Calculated properties

orthorhombic bismuth metasilicate (Cmc21, orthorhombic) | HSE06 | calculated electronic band gap 4.02 eV